Calculated properties

According to r²SCAN, lithium manganate(V) in Pmn2$_1$ has a conventional cell volume of 165.1 Å³, a number of atoms in the cell of 16 and a volume per atom of 10.32 Å³. At the GGA-PBEsol level, Ba$_3$Sr$_2$SnS$_6$ in C2 shows a volume of the unit cell (24 atoms) of 692.0 Å³ and a volume per atom of 28.83 Å³. At the r²SCAN level, CaPtO$_3$ in Cmcm shows a unit cell volume (20 atoms) of 228.4 Å³ and a volume per atom of 11.42 Å³. At the PBE0 level, willemite-type zinc germanate shows a unit cell volume (hexagonal axes, 126 atoms) of 1688 Å³ and a volume per atom of 13.40 Å³. At the HSE12 level, Sn$_5$GeSi$_3$C in Cm shows a cell volume (20 atoms) of 491.6 Å³. At the r2SCAN+rVV10 level, CdTa$_2$S$_4$ in P3m1 shows a volume of the conventional unit cell of 140.6 Å³ and a number of atoms in the cell of 7. At the MACE-MPA-0 (machine-learned potential) level, TiCo4Pt in F-43m shows a cell volume V of 297.6 Å³, a number of atoms in the cell of 24 and a volume per atom of 12.40 Å³. At the GGA-PBE level, Fe$_3$SSe$_2$ in P6$_3$/mmc (remark: doubtful) shows a unit cell volume of 211.9 Å³, a number of formula units Z of 2 and a volume per atom of 17.66 Å³. At the HSE06 level, BaPd2Cu3 in P6/mmm shows a volume of the conventional unit cell of 108.8 Å³ and a number of formula units Z of 1. According to r²SCAN, MgTa3Ru4 in I4/mmm has a unit-cell volume (Z = 2) of 245.4 Å³ and a volume per atom of 15.34 Å³. According to SevenNet-l3i5 (machine-learned potential), beta-manganese dioxide has a volume of the conventional unit cell of 58.37 Å³ and a number of formula units Z of 2. At the rVV10 level, Hf2ReS3Te3 in P3m1, #156 shows a volume of the unit cell (9 atoms) of 229.6 Å³. At the GGA-PBE level, IrPt$_5$GeSi$_5$ in Pm shows a unit-cell volume of 179.0 Å³ and a number of formula units Z of 1. At the PET-OMAD-S (machine-learned potential) level, In3GaNP2As in Pm shows a cell volume V (8 atoms) of 174.0 Å³. At the GGA-PBE level, BaZrAl$_4$Ge$_4$ in P2/m shows a cell volume (Z = 1) of 220.3 Å³. At the HSE06 level, KPdRhF$_6$ in P4mm shows a conventional cell volume (Z = 1) of 142.2 Å³ and a volume per atom of 15.80 Å³. According to r²SCAN, CdSn$_3$ in I4/mmm has a conventional cell volume of 210.1 Å³ and a number of atoms in the cell of 8. At the GGA-PBEsol level, MgCd3TeSe3 in P1 shows a unit cell volume of 233.6 Å³ and a number of formula units Z of 1. At the r2SCAN+rVV10 level, FrMgBr$_3$ in P6$_3$/mmc shows a cell volume V (Z = 2) of 326.7 Å³. According to WC, CsPS$_3$ in Immm has a cell volume (20 atoms) of 559.0 Å³. At the GGA-PBEsol level, BaSc$_2$B$_2$O$_7$ in R32 shows a cell volume (hexagonal axes, 36 atoms) of 630.9 Å³ and a volume per atom of 17.52 Å³. At the optB88-vdW level, Na$_4$BaP$_2$ in R$\bar{3}$m shows a conventional cell volume (hexagonal axes) of 528.3 Å³ and a number of formula units Z of 3. At the GGA-PBEsol level, Ni2PdSn4 in C2/m shows a conventional cell volume (Z = 2) of 262.9 Å³. According to r2SCAN+D4, Si3BrCl6 in R-3 has a volume of the unit cell (hexagonal axes) of 1628 Å³ and a number of atoms in the cell of 60.